Simulation summary

compound & space group & method & shear modulus [GPa] & Young's modulus [GPa] & Poisson ratio & density [g/cm³] & hydrostatic bulk modulus [GPa] & universal anisotropy index \\
\hline
Ba$_3$Yb$_2$O$_5$Te & #123 & r2SCAN meta-GGA & 35.9 & 92.5 & 0.29 & 7.10 & 67.7 & 0.31 \\